delafossite AgInO2 (No. 166) was studied in LAK, where its volume of the unit cell (hexagonal axes, Z = 3) equals 185.0 Å³ and its volume per atom equals 15.42 Å³.
Within DFT-PBEsol, orthorhombic Fe3Co2Ni7 (No. 25) is found to have a unit-cell volume (12 atoms) of 127.0 Å³ and a volume per atom of 10.58 Å³.